Computed values

Within DFT-r2SCAN, FeCo3Al4 (P4/mmm) is found to have an electrons per atom (filled shells, Fe 3d) of 6.9, a band centre from the Fermi level (filled shells, Fe 3d) of -2.18 eV, an electrons per atom (filled shells, Co 3d) of 8.1, a band centre from the Fermi level (filled shells, Co 3d) of -2.04 eV, an electrons per atom (filled shells, Al 3p) of 2.3 and a band centre from the Fermi level (filled shells, Al 3p) of -4.33 eV.

Within DFT-r2SCAN, NbRuGe (Ima2, #46) is found to have an electrons per atom (filled shells, Ge 4p) of 2.8 and a band centre from the Fermi level (filled shells, Ge 4p) of -4.25 eV.

Within DFT-r2SCAN, TaVMo6 (P4/mmm, #123) is found to have an electrons per atom (filled shells, Ta 5d) of 3.9, a band centre from the Fermi level (filled shells, Ta 5d) of -2.51 eV, an electrons per atom (filled shells, V 3d) of 3.8, a band centre from the Fermi level (filled shells, V 3d) of -1.75 eV, an electrons per atom (filled shells, Mo 4d) of 5.2 and a band centre from the Fermi level (filled shells, Mo 4d) of -2.57 eV.

SrIn4Sn4 (P4_2/nmc, #137) was studied in DFT-r2SCAN, where its electrons per atom (filled shells, Sn 5p) equals 2.4 and its band centre from the Fermi level (filled shells, Sn 5p) equals -2.57 eV.

Within DFT-r2SCAN, Ac3RuO6(BO3) (P6_3, #173) is found to have an electrons per atom (filled shells, Ac 6d) of 1.0, a band centre from the valence band top (filled shells, Ac 6d) of -3.17 eV, an electrons per atom (filled shells, Ac 5f) of 0.4, a band centre from the valence band top (filled shells, Ac 5f) of -2.65 eV, an electrons per atom (filled shells, Ru 4d) of 5.4 and a band centre from the valence band top (filled shells, Ru 4d) of -4.78 eV.

MgAuZn2 (Pmmn, #59) was studied in DFT-r2SCAN, where its electrons per atom (filled shells, Au 5d) equals 9.8, its band centre from the Fermi level (filled shells, Au 5d) equals -5.44 eV, its electrons per atom (filled shells, Zn 3d) equals 10 and its band centre from the Fermi level (filled shells, Zn 3d) equals -7.93 eV.

Within r2SCAN+rVV10, Tl3La2ScTe6 (C2/m, #12) is found to have an electrons per atom (filled shells, Tl 6s) of 1.9, a band centre from the valence band top (filled shells, Tl 6s) of -5.21 eV, an electrons per atom (filled shells, Tl 6p) of 1.0, an electrons per atom (filled shells, La 5d) of 1.8, an electrons per atom (filled shells, La 4f) of 0.2 and a band centre from the valence band top (filled shells, La 4f) of -1.72 eV.

CaPd4In3 (P4/mmm, #123) was studied in DFT-r2SCAN, where its electrons per atom (filled shells, Pd 4d) equals 9.4, its band centre from the Fermi level (filled shells, Pd 4d) equals -3.17 eV, its electrons per atom (filled shells, In 5s) equals 1.1, its band centre from the Fermi level (filled shells, In 5s) equals -6.32 eV, its electrons per atom (filled shells, In 5p) equals 2.2 and its band centre from the Fermi level (filled shells, In 5p) equals -3.27 eV.

Within DFT-r2SCAN, AgZn2Ga8 (P-1, #2) is found to have an electrons per atom (filled shells, Ga 4p) of 2.1 and a band centre from the Fermi level (filled shells, Ga 4p) of -4.00 eV.

Cu3MnO6 (Cmmm) was studied in r2SCAN+U, where its electrons per atom (filled shells, Cu 3d) equals 9.0, its band centre from the Fermi level (filled shells, Cu 3d) equals -4.68 eV, its electrons per atom (filled shells, Mn 3d) equals 4.9, its band centre from the Fermi level (filled shells, Mn 3d) equals -3.93 eV, its electrons per atom (filled shells, O 2p) equals 5.0 and its band centre from the Fermi level (filled shells, O 2p) equals -3.50 eV.

BaYGe4N7 (P6_3mc, #186) was studied in DFT-r2SCAN, where its electrons per atom (filled shells, Ge 4p) equals 1.2, its band centre from the valence band top (filled shells, Ge 4p) equals -4.29 eV, its electrons per atom (filled shells, N 2p) equals 4.3 and its band centre from the valence band top (filled shells, N 2p) equals -2.70 eV.

Within DFT-r2SCAN, NiRh2In3 (P-3m1, #164) is found to have an electrons per atom (filled shells, In 5p) of 2.1 and a band centre from the Fermi level (filled shells, In 5p) of -4.16 eV.

PdSe4S2Br2 (P-1) was studied in r2SCAN+rVV10, where its electrons per atom (filled shells, Pd 4d) equals 9.0, its band centre from the valence band top (filled shells, Pd 4d) equals -2.31 eV, its electrons per atom (filled shells, Se 4p) equals 3.9, its electrons per atom (filled shells, S 3p) equals 4.2, its electrons per atom (filled shells, Br 4p) equals 5.4 and its band centre from the valence band top (filled shells, Br 4p) equals -2.21 eV.

C13H10BrN3O (P-1) was studied in r2SCAN+rVV10, where its electrons per atom (filled shells, N 2p) equals 3.5, its band centre from the valence band top (filled shells, N 2p) equals -5.31 eV, its electrons per atom (filled shells, Br 4p) equals 5.0 and its band centre from the valence band top (filled shells, Br 4p) equals -2.62 eV.

Within r2SCAN+rVV10, K2USe3 (C2/m, #12) is found to have an electrons per atom (filled shells, K 3p) of 6.0, a band centre from the Fermi level (filled shells, K 3p) of -14.17 eV, an electrons per atom (filled shells, U 6d) of 2.3, an electrons per atom (filled shells, U 5f) of 2.9, a band centre from the Fermi level (filled shells, U 5f) of -0.99 eV and an electrons per atom (filled shells, Se 4p) of 4.7.

Rb2Li2SiO4 (P-1) was studied in DFT-r2SCAN, where its electrons per atom (filled shells, Rb 4p) equals 5.9, its band centre from the valence band top (filled shells, Rb 4p) equals -9.77 eV, its electrons per atom (filled shells, Si 3p) equals 0.9, its band centre from the valence band top (filled shells, Si 3p) equals -3.32 eV, its electrons per atom (filled shells, O 2p) equals 5.3 and its band centre from the valence band top (filled shells, O 2p) equals -1.78 eV.